Calculated properties

Ba₄RhO₆ in R-3c / r²SCAN / arithmetic mean of the phonon frequencies: 238 cm^-1 / Debye temperature θD from the average phonon frequency: 456 K / maximum phonon gap width Δω_max: 19 cm^-1 / zero-point energy (ZPE): 44.2 meV atom⁻¹ / constant-volume specific heat (Cv, 298 K): 0.321 J/g·K
KZn(BH₄)₃ in R3 / r²SCAN / mean vibrational wavenumber of the K sublattice: 78 cm^-1 / mean vibrational wavenumber of the Zn sublattice: 124 cm^-1 / mean vibrational wavenumber of the B sublattice: 553 cm^-1 / mean vibrational wavenumber of the H sublattice: 1295 cm^-1
anatase TiO2 in I41/amd / r²SCAN / mean vibrational wavenumber of the Ti sublattice: 295 cm^-1 / mean vibrational wavenumber of the O sublattice: 435 cm^-1
C₂H₁₀Li₂N₂O₈S₂ in C2/c / r²SCAN+rVV10 / mean vibrational wavenumber of the Li sublattice: 435 cm^-1 / mean vibrational wavenumber of the C sublattice: 820 cm^-1 / mean vibrational wavenumber of the O sublattice: 500 cm^-1 / mean vibrational wavenumber of the N sublattice: 726 cm^-1 / mean vibrational wavenumber of the H sublattice: 1774 cm^-1 / mean vibrational wavenumber of the S sublattice: 677 cm^-1
La4Al2O9 in P21/c / r²SCAN / mean vibrational wavenumber of the La sublattice: 137 cm^-1 / mean vibrational wavenumber of the Al sublattice: 486 cm^-1 / mean vibrational wavenumber of the O sublattice: 396 cm^-1
MgAs₄ in P4₁2₁2 / r²SCAN / mean vibrational wavenumber of the Mg sublattice: 203 cm^-1 / mean vibrational wavenumber of the As sublattice: 169 cm^-1
GaAl4Sb5 in Imm2 / r²SCAN+rVV10 / mean vibrational wavenumber of the Ga sublattice: 162 cm^-1 / mean vibrational wavenumber of the Al sublattice: 280 cm^-1 / mean vibrational wavenumber of the Sb sublattice: 123 cm^-1
LiEu₂(CN₂)I₃ in Fd-3m / r²SCAN / mean vibrational wavenumber of the Li sublattice: 220 cm^-1 / mean vibrational wavenumber of the Eu sublattice: 79 cm^-1 / mean vibrational wavenumber of the C sublattice: 843 cm^-1 / mean vibrational wavenumber of the N sublattice: 549 cm^-1 / mean vibrational wavenumber of the I sublattice: 72 cm^-1